DFT results

SiO2 [P6222] was studied in Tersoff (force field), where its volume of the unit cell (Z = 3) equals 128.5 Å³.

Within GGA-PBEsol, rhombohedral Al1 Cu2 Pd4 Y1 [R-3m, No. 166] is found to have a volume of the unit cell (hexagonal axes) of 361.1 Å³ and a number of formula units Z of 3.

rhombohedral C2 Ta1 Ti3 [R-3m, No. 166] was studied in N12, where its volume of the unit cell (hexagonal axes, 36 atoms) equals 464.3 Å³.

monoclinic Br4 Hg1 Pb1 Tl2 [C2/m, No. 12] was studied in PET-OMat-S (machine-learned potential), where its volume of the unit cell equals 595.4 Å³ and its number of atoms in the cell equals 16.

Na3TaSe2S2 [Fmm2] was studied in HSE, where its volume of the unit cell (Z = 4) equals 973.0 Å³.

trigonal lithium hexafluorotitanate [P-31m, No. 162] was studied in r²SCAN, where its volume of the unit cell (Z = 1) equals 90.44 Å³.

Within revPBE, B2 NbRu is found to have a volume of the unit cell of 32.49 Å³, a number of formula units Z of 1 and a volume per atom of 16.25 Å³.

Within r²SCAN, Mg2C [Fm-3m] is found to have a volume of the unit cell of 158.8 Å³ and a number of formula units Z of 4.

Within vdW-DF2, rhombohedral Ba2 Br1 Cu1 O2 [R-3m, No. 166] is found to have a volume of the unit cell (hexagonal axes, 18 atoms) of 502.9 Å³ and a volume per atom of 27.94 Å³.

Y4N2BrCl5 [Cm] was studied in SevenNet-l3i5+D3(BJ) (machine-learned potential), where its volume of the unit cell equals 540.4 Å³, its number of atoms in the cell equals 24 and its volume per atom equals 22.52 Å³.

Within r²SCAN, tetragonal Au1 O1 Y1 [P4/nmm, No. 129] is found to have a volume of the unit cell (Z = 2) of 106.8 Å³.

Within PBE+D3(BJ), hexagonal C2 Sb1 Ta1 [P6_3mc, No. 186] is found to have a volume of the unit cell of 141.4 Å³, a number of atoms in the cell of 8 and a volume per atom of 17.68 Å³.